With r2SCAN, we obtain for the rhodium bismuth antimonide RhBiSb [No. 14] a 5s orbital population per Sb atom (occupied states) of 1.7, an occupied Sb 5s band centre relative to E<sub>F</sub> of -9.50 eV, a 5p orbital population per Sb atom (occupied states) of 3.2 and an occupied Sb 5p band centre relative to E<sub>F</sub> of -3.22 eV. Calculations on a (210) slab of Ti-Fe compound TiFe [No. 221] (spin polarization neglected) with r2SCAN yield a surface energy σ of 3.21 J/m2. With r2SCAN, we obtain for the Ni-Cu compound Ni<sub>3</sub>Cu [No. 139] a bulk modulus of 205 GPa. With r2SCAN+rVV10, we obtain for Tl2TcCl6 [Fm-3m] a formation energy relative to the convex hull of 0.0 meV/atom, a cohesive energy (E<sub>coh</sub>) of 3.37 eV atom⁻¹, a ρ<sub>calc</sub> of 5.19 g/cm3 and a heat of formation with spin-orbit effects included of -1.193 eV atom⁻¹. With PBEsol, we obtain for IrCo<sub>2</sub>GeSi<sub>2</sub> [No. 38] a magnetization M of 0.07 μB per atom. With DD-RSH-CAM, we obtain for YLuO2H2 [P-4m2] (on the lattice of LaYO2H2) a calculated bandgap of 5.64 eV. With r2SCAN, we obtain for the Ti-Fe-Al compound TiFe<sub>4</sub>Al<sub>8</sub> [No. 139] a Ti 3d contribution to N(E<sub>F</sub>) in states per eV per Ti atom of 1.04, a Fe 3d contribution to N(E<sub>F</sub>) in states per eV per Fe atom of 0.63 and an Al 3p contribution to N(E<sub>F</sub>) in states per eV per Al atom of 0.14. With r2SCAN+U, scaled to measurement, we obtain for the thallium calcium bromide TlCaBr<sub>3</sub> [No. 63] a Mn²⁺ luminescence energy from r2SCAN+U of 2.12 eV.